Calculated properties

Tm2Ti2O7 (Fd-3m), interstitial Tm, in the growth that favours it most; r2SCAN with HSE06 band edges (remark: further charges may be stable); formation energy with Fermi level at valence band top (charge +3) -4.92 eV
CsOH·3H2O (No. 14), vacant hydrogen site (Va_H), 4e site at (0.35, 0.66, 0.41), most favorable growth conditions for the defect; r2SCAN+rVV10 with HSE06 band edges; formation energy with Fermi level at valence band top (charge +3) -3.36 eV; formation energy with Fermi level at valence band top (charge +2) -2.50 eV; formation energy with Fermi level at valence band top (charge +1) -0.63 eV; formation energy with Fermi level at valence band top (charge 0) 2.00 eV; formation energy with Fermi level at valence band top (charge -1) 3.88 eV
OsGa3 (No. 136), vacant osmium site (Va_Os), in the growth limit that most favours this defect; r2SCAN with HSE06 band edges; formation energy with Fermi level at valence band top (charge 0) 2.16 eV; formation energy with Fermi level at valence band top (charge -2) 3.53 eV; formation energy with Fermi level at valence band top (charge -3) 5.06 eV; formation energy with Fermi level at valence band top (charge -4) 6.71 eV
C10H8Dy2N4O14S (No. 15), chlorine on the oxygen site (Cl_O), Wyckoff position 8f (0.24, 0.4, 0.68), chemical potentials set by the host's decomposition products; r2SCAN+rVV10 with HSE06 band edges (remark: further charges may be stable); formation energy with Fermi level at valence band top (charge +1) -0.70 eV
Mg3ZnO4 (P-43m), Al on Zn's site, in the growth that favours it most; r2SCAN with HSE06 band edges (remark: further charges may be stable); formation energy with Fermi level at valence band top (charge +1) -3.00 eV; formation energy with Fermi level at valence band top (charge 0) 1.33 eV
Cu2CdSnTe4 (No. 121), hydrogen interstitial (H_i), in the growth limit that most favours this defect; r2SCAN+rVV10 with HSE06 band edges; formation energy with Fermi level at valence band top (charge +1) 1.36 eV; formation energy with Fermi level at valence band top (charge -1) 2.51 eV
ordered CuGa0.5Al0.5Se2 (No. 121), magnesium on the copper site (Mg_Cu), in the growth limit that most favours this defect; r2SCAN with HSE06 band edges; formation energy with Fermi level at valence band top (charge +1) -0.14 eV; formation energy with Fermi level at valence band top (charge 0) 1.21 eV
SrSi6N8 (No. 44), vacant nitrogen site (Va_N), 4c site (0.21, 0, 0.56), most favorable growth conditions for this defect; r2SCAN with HSE06 band edges (remark: further charges may be stable); formation energy with Fermi level at valence band top (charge +2) -1.23 eV; formation energy with Fermi level at valence band top (charge +1) -0.99 eV; formation energy with Fermi level at valence band top (charge 0) 2.43 eV; formation energy with Fermi level at valence band top (charge -1) 6.21 eV; formation energy with Fermi level at valence band top (charge -2) 10.44 eV; formation energy with Fermi level at valence band top (charge -3) 14.96 eV
Cu2ZnSiTe2S2 (No. 5), nitrogen on the sulfur site (N_S), in the growth limit that most favours this defect; r2SCAN with HSE06 band edges; formation energy with Fermi level at valence band top (charge 0) 3.04 eV; formation energy with Fermi level at valence band top (charge -1) 3.26 eV
KH4F5 (I41/a), Ba on K's site, in the growth that favours it most; r2SCAN with HSE06 band edges; formation energy with Fermi level at valence band top (charge +1) -4.56 eV; formation energy with Fermi level at valence band top (charge 0) 4.07 eV
neodymium sulfate hydroxide (Nd(SO4)(OH)) (No. 14), vacant oxygen site (Va_O), 4e site at (0.3, 0.67, 0.44), most favorable growth conditions for the defect; r2SCAN with HSE06 band edges; formation energy with Fermi level at valence band top (charge +2) -4.69 eV; formation energy with Fermi level at valence band top (charge +1) -1.24 eV; formation energy with Fermi level at valence band top (charge 0) 0.56 eV; formation energy with Fermi level at valence band top (charge -1) 7.22 eV; formation energy with Fermi level at valence band top (charge -2) 15.44 eV
CaGe2O5 (No. 55), vacant calcium site (Va_Ca), in the growth limit that most favours this defect; r2SCAN with HSE06 band edges; formation energy with Fermi level at valence band top (charge -2) 8.23 eV
Ba4Zr3O10 (I4/mmm), Al on Zr's site, site 4e at 0 0 0.14, in the growth that favours it most; r2SCAN with HSE06 band edges (remark: further charges may be stable); formation energy with Fermi level at valence band top (charge 0) 1.45 eV; formation energy with Fermi level at valence band top (charge -1) 2.60 eV
GeNb2Te4 (No. 14), fluorine on the tellurium site (F_Te), 4e site at (0.44, 0.24, 0.12), most favorable growth conditions for the defect; r2SCAN+rVV10 with HSE06 band edges; formation energy with Fermi level at valence band top (charge +1) 1.93 eV; formation energy with Fermi level at valence band top (charge 0) 1.78 eV; formation energy with Fermi level at valence band top (charge -1) 1.91 eV
NbS4 (No. 15), fluorine on the sulfur site (F_S), at (0.23, 0.31, 0.76), Wyckoff 8f, defect E_form minimized over allowed chemical potentials; r2SCAN+rVV10 with HSE06 band edges (remark: further charges may be stable); formation energy with Fermi level at valence band top (charge 0) 0.97 eV; formation energy with Fermi level at valence band top (charge -1) 1.47 eV
YCuSe2 (No. 12), nitrogen on the selenium site (N_Se), Wyckoff 4i, x = 0.38, y = 0, z = 0.71, growth conditions giving the defect its lowest formation energy; r2SCAN with HSE06 band edges; formation energy with Fermi level at valence band top (charge 0) 3.03 eV; formation energy with Fermi level at valence band top (charge -1) 3.07 eV
AgInSeS (No. 24), vacant selenium site (Va_Se), in the growth limit that most favours this defect; r2SCAN+rVV10 with HSE06 band edges (remark: further charges may be stable); formation energy with Fermi level at valence band top (charge +2) 1.19 eV; formation energy with Fermi level at valence band top (charge 0) 1.59 eV; formation energy with Fermi level at valence band top (charge -1) 2.93 eV; formation energy with Fermi level at valence band top (charge -2) 4.59 eV
AgAlSiSe4 (No. 82), vacant selenium site (Va_Se), in the growth limit that most favours this defect; r2SCAN+rVV10 with HSE06 band edges; formation energy with Fermi level at valence band top (charge +2) 0.85 eV; formation energy with Fermi level at valence band top (charge +1) 1.83 eV; formation energy with Fermi level at valence band top (charge 0) 1.73 eV; formation energy with Fermi level at valence band top (charge -1) 3.55 eV; formation energy with Fermi level at valence band top (charge -2) 6.05 eV
ordered Hf0.5Ti0.5O2 (No. 88), fluorine on the oxygen site (F_O), in the growth limit that most favours this defect; r2SCAN with HSE06 band edges (remark: further charges may be stable); formation energy with Fermi level at valence band top (charge +1) -3.55 eV; formation energy with Fermi level at valence band top (charge 0) 0.24 eV
Al2Sn(BO3)2F2 (No. 141), vacant tin site (Va_Sn), in the growth limit that most favours this defect; r2SCAN with HSE06 band edges (remark: further charges may be stable); formation energy with Fermi level at valence band top (charge -1) 5.13 eV; formation energy with Fermi level at valence band top (charge -2) 8.03 eV
monoclinic yttrium sesquioxide, hydrogen interstitial (H_i), in the growth limit that most favours this defect; r2SCAN with HSE06 band edges; formation energy with Fermi level at valence band top (charge +1) -1.66 eV; formation energy with Fermi level at valence band top (charge -1) 5.24 eV
SrCuTeF (P4/nmm), F vacancy, in the growth that favours it most; r2SCAN with HSE06 band edges; formation energy with Fermi level at valence band top (charge +1) 1.01 eV; formation energy with Fermi level at valence band top (charge 0) 2.18 eV; formation energy with Fermi level at valence band top (charge -1) 4.54 eV
BaHfSi3O9 (No. 188), vacant oxygen site (Va_O), 6k site at (0.42, 0.28, 0.25), growth conditions most favorable to the defect; r2SCAN with HSE06 band edges; formation energy with Fermi level at valence band top (charge +2) -4.07 eV; formation energy with Fermi level at valence band top (charge +1) -1.11 eV; formation energy with Fermi level at valence band top (charge 0) 1.21 eV; formation energy with Fermi level at valence band top (charge -1) 7.31 eV; formation energy with Fermi level at valence band top (charge -2) 14.02 eV
MgBeS2 (No. 122), antisite magnesium on the beryllium sublattice (Mg_Be), in the growth limit that most favours this defect; r2SCAN with HSE06 band edges; formation energy with Fermi level at valence band top (charge +2) 1.10 eV; formation energy with Fermi level at valence band top (charge +1) 0.24 eV; formation energy with Fermi level at valence band top (charge 0) 0.27 eV